LuPdGa in Pnma by r²SCAN → Ga 4s electron count per atom (filled states) 1.1, gallium 4s band centre (filled states only, Fermi level at zero) -6.76 eV, Ga 4p electron count per atom (filled states) 2.4, gallium 4p band centre (filled states only, Fermi level at zero) -2.68 eV
orthorhombic LaNi2Ge in Pmma by r²SCAN → Ge 4s electron count per atom (filled states) 1.4, germanium 4s band centre (filled states only, Fermi level at zero) -8.88 eV, Ge 4p electron count per atom (filled states) 3.0, germanium 4p band centre (filled states only, Fermi level at zero) -2.92 eV
cubic UGa3 in Pm-3m by r²SCAN → U 6d electron count per atom (filled states) 3.2, uranium 6d band centre (filled states only, Fermi level at zero) -2.95 eV, U 5f electron count per atom (filled states) 2.9, uranium 5f band centre (filled states only, Fermi level at zero) -0.86 eV, Ga 4s electron count per atom (filled states) 1.0, gallium 4s band centre (filled states only, Fermi level at zero) -5.89 eV
orthorhombic NH4FeMo2O8 in Pnma by r2SCAN+U → Mo 4d electron count per atom (filled states) 3.4, normalized first moment of the occupied Mo 4d projected density of states about the VBM -3.65 eV, O 2p electron count per atom (filled states) 4.8, normalized first moment of the occupied O 2p projected density of states about the VBM -2.10 eV
monoclinic MnC2O4·2H2O in C2/c by r2SCAN+U+rVV10 → O 2p electron count per atom (filled states) 4.8, normalized first moment of the occupied O 2p projected density of states about the VBM -4.79 eV
orthorhombic La12Ni5Bi in Immm by r²SCAN → La 5d electron count per atom (filled states) 2.3, lanthanum 5d band centre (filled states only, Fermi level at zero) -1.54 eV, La 4f electron count per atom (filled states) 0.2, lanthanum 4f band centre (filled states only, Fermi level at zero) -1.42 eV, Ni 3d electron count per atom (filled states) 8.8, nickel 3d band centre (filled states only, Fermi level at zero) -2.16 eV
Mg3Au2Ga in P4/mmm by r²SCAN → Au 5d electron count per atom (filled states) 9.8, gold 5d band centre (filled states only, Fermi level at zero) -5.15 eV, Ga 4s electron count per atom (filled states) 1.6, gallium 4s band centre (filled states only, Fermi level at zero) -6.04 eV, Ga 4p electron count per atom (filled states) 2.9, gallium 4p band centre (filled states only, Fermi level at zero) -2.99 eV
Tl3PuSb2Te6 in C2/m by r2SCAN+rVV10 → Tl 6s electron count per atom (filled states) 1.9, normalized first moment of the occupied Tl 6s projected density of states about the VBM -5.02 eV, Tl 6p electron count per atom (filled states) 1.1, Pu 6d electron count per atom (filled states) 2.1, Pu 5f electron count per atom (filled states) 5.4, normalized first moment of the occupied Pu 5f projected density of states about the VBM -0.89 eV
trigonal SrMgAu2Si2 in P-3m1 by r²SCAN → Au 5d electron count per atom (filled states) 9.6, gold 5d band centre (filled states only, Fermi level at zero) -5.65 eV, Si 3p electron count per atom (filled states) 3.6, silicon 3p band centre (filled states only, Fermi level at zero) -3.19 eV
cubic ScRuIn3 in Pm-3m by r²SCAN → In 5p electron count per atom (filled states) 2.1, indium 5p band centre (filled states only, Fermi level at zero) -3.42 eV
tetragonal La2Cu3AgGa4 in P-4m2 by r²SCAN → Ag 4d electron count per atom (filled states) 9.7, silver 4d band centre (filled states only, Fermi level at zero) -5.27 eV, Ga 4s electron count per atom (filled states) 1.2, gallium 4s band centre (filled states only, Fermi level at zero) -6.26 eV, Ga 4p electron count per atom (filled states) 2.4, gallium 4p band centre (filled states only, Fermi level at zero) -2.37 eV
hexagonal MnNb4Te8 in P63/mmc by r2SCAN+rVV10 → Te 5p electron count per atom (filled states) 4.3, tellurium 5p band centre (filled states only, Fermi level at zero) -3.15 eV
monoclinic C5H5N5O5 in C2/c by r2SCAN+rVV10 → N 2p electron count per atom (filled states) 2.8, normalized first moment of the occupied N 2p projected density of states about the VBM -7.07 eV
triclinic C16H11F3O in P-1 by r2SCAN+rVV10 → C 2p electron count per atom (filled states) 2.7, normalized first moment of the occupied C 2p projected density of states about the VBM -4.88 eV, H 1s electron count per atom (filled states) 0.7, normalized first moment of the occupied H 1s projected density of states about the VBM -5.51 eV, O 2p electron count per atom (filled states) 4.6, normalized first moment of the occupied O 2p projected density of states about the VBM -2.90 eV
cubic BaSnO3 in Pm-3m by r²SCAN → Ba 5p electron count per atom (filled states) 5.9, normalized first moment of the occupied Ba 5p projected density of states about the VBM -10.25 eV, Sn 5s electron count per atom (filled states) 0.6, normalized first moment of the occupied Sn 5s projected density of states about the VBM -6.68 eV, Sn 5p electron count per atom (filled states) 0.9, normalized first moment of the occupied Sn 5p projected density of states about the VBM -3.88 eV
La3Zn8Ga3 in C2/m by r²SCAN → Ga 4s electron count per atom (filled states) 1.4, gallium 4s band centre (filled states only, Fermi level at zero) -6.37 eV, Ga 4p electron count per atom (filled states) 2.9, gallium 4p band centre (filled states only, Fermi level at zero) -2.35 eV
tetragonal Sc2Cu2Ag in P4/mbm by r²SCAN → Sc 3d electron count per atom (filled states) 1.9, scandium 3d band centre (filled states only, Fermi level at zero) -1.91 eV, Cu 3d electron count per atom (filled states) 9.7, copper 3d band centre (filled states only, Fermi level at zero) -3.53 eV, Ag 4d electron count per atom (filled states) 9.8, silver 4d band centre (filled states only, Fermi level at zero) -5.06 eV
rhombohedral Ba(NH3)2Br2 in R-3m by r2SCAN+rVV10 → Br 4p electron count per atom (filled states) 5.8, normalized first moment of the occupied Br 4p projected density of states about the VBM -1.07 eV
rhombohedral Sn4Bi2P in R-3m by r2SCAN+rVV10 → Bi 6p electron count per atom (filled states) 3.2, bismuth 6p band centre (filled states only, Fermi level at zero) -2.69 eV, P 3p electron count per atom (filled states) 3.6, phosphorus 3p band centre (filled states only, Fermi level at zero) -3.44 eV
La2GdMg3Rh2Pt in Amm2 by r²SCAN → Gd 4f electron count per atom (filled states) 7.0, gadolinium 4f band centre (filled states only, Fermi level at zero) -5.44 eV, Rh 4d electron count per atom (filled states) 8.5, rhodium 4d band centre (filled states only, Fermi level at zero) -2.29 eV, Pt 5d electron count per atom (filled states) 9.3, platinum 5d band centre (filled states only, Fermi level at zero) -3.49 eV
triclinic MgGa2VO6 in P1 by r2SCAN+U → Ga 4s electron count per atom (filled states) 0.5, normalized first moment of the occupied Ga 4s projected density of states about the VBM -6.85 eV, Ga 4p electron count per atom (filled states) 0.7, normalized first moment of the occupied Ga 4p projected density of states about the VBM -4.90 eV, V 3d electron count per atom (filled states) 2.9, normalized first moment of the occupied V 3d projected density of states about the VBM -3.36 eV
monoclinic BaMn2Si2O7 in C2/c by r2SCAN+U → O 2p electron count per atom (filled states) 5.2, normalized first moment of the occupied O 2p projected density of states about the VBM -3.92 eV
tetragonal PuMnRuSi2 in I-4m2 by r²SCAN → Ru 4d electron count per atom (filled states) 7.5, ruthenium 4d band centre (filled states only, Fermi level at zero) -2.52 eV, Si 3p electron count per atom (filled states) 2.8, silicon 3p band centre (filled states only, Fermi level at zero) -3.30 eV
cubic La12Ni6Ag in Im-3 by r²SCAN → Ag 4d electron count per atom (filled states) 9.8, silver 4d band centre (filled states only, Fermi level at zero) -4.57 eV